a-SiO2/predominantly crystalline HfO2 with an oxide dipole layer of Ge was studied in DFT (r2SCAN) (remark: a learned potential made the glass), where its gate threshold voltage shift equals 0.011 V, its extra thickness equals 2.735 Å and its energy per cation with respect to the bulk crystalline oxide equals 0.409 eV.
amorphous SiO2/largely crystalline HfO2 with a mixed oxide layer of 75% Zr and 25% Gd was studied in DFT (r2SCAN) (remark: a learned potential made the glass), where its gate threshold voltage shift equals -0.094 V, its extra thickness equals 2.648 Å and its energy per cation with respect to the bulk crystalline oxide equals 0.219 eV.
amorphous SiO2/largely crystalline HfO2 with a mixed oxide layer of 75% Ce and 25% Al was studied in DFT (r2SCAN) (remark: a learned potential made the glass), where its gate threshold voltage shift equals -0.369 V, its extra thickness equals 2.756 Å and its energy per cation with respect to the bulk crystalline oxide equals 0.501 eV.
amorphous SiO2/largely crystalline HfO2 with a mixed oxide layer of 50% B and 50% La was studied in DFT (r2SCAN) (remark: a learned potential made the glass), where its gate threshold voltage shift equals -0.439 V, its extra thickness equals 2.539 Å and its energy per cation with respect to the bulk crystalline oxide equals -0.340 eV.
amorphous SiO2/largely crystalline HfO2 with a mixed oxide layer of 75% Rb and 25% U was studied in DFT (r2SCAN) (remark: a learned potential made the glass), where its gate threshold voltage shift equals -1.321 V, its extra thickness equals 3.210 Å and its energy per cation with respect to the bulk crystalline oxide equals -1.543 eV.
amorphous SiO2/HfO2 with an oxide layer of 50% Ge and 50% Sr was studied in DFT (r2SCAN) (remark: a learned potential made the glass), where its gate threshold voltage shift equals -0.640 V, its extra thickness equals 2.58 Å and its energy per cation with respect to the bulk crystalline oxide equals -0.610 eV.
Within DFT (r2SCAN), amorphous SiO2/largely crystalline HfO2 with an oxide layer of 75% Yb and 25% Ti (remark: a learned potential made the glass) is found to have a gate threshold voltage shift of -0.137 V, an extra thickness of 2.450 Å and an energy per cation with respect to the bulk crystalline oxide of 0.196 eV.